monoclinic Sr₂CoMoO₆ in C2/m by r2SCAN+U => magnetic moment 0.00 μB/formula unit
tetragonal U₂Fe₂Sn in P4/mbm by r²SCAN => magnetic moment 1.4 μB/formula unit
Fe2PtPd in Pmmm by LDA (remark: another spin order may be lower) => magnetic moment 6.15 μB/formula unit
CuMn2O6 in P-31m by r2SCAN+U => magnetic moment 3.00 μB/formula unit
B2 PtMn in Pm-3m by r²SCAN (remark: not the ground state) => magnetic moment 4.59 μB/formula unit
Fe3Ni2Co3Ga2 in P4mm by RPBE (remark: another spin order may be lower) => magnetic moment 13.50 μB/formula unit
orthorhombic SrLu₂O₄ in Cmcm by r²SCAN => magnetic moment 0.00 μB/formula unit
perovskite NdRhO3 in Pnma by r²SCAN (remark: 4f moments left out) => magnetic moment 0.00 μB/formula unit
cubic ScPt₇ in Fm-3m by r²SCAN => magnetic moment 0.00 μB/formula unit
tetragonal Zr₂Ge₂PS in P4mm by r²SCAN => magnetic moment 0.00 μB/formula unit
Pd2HfGa in Fm-3m by LAK => magnetic moment 0.00 μB/formula unit
rhombohedral V₉W₄ in R-3m by r²SCAN => magnetic moment 0.00 μB/formula unit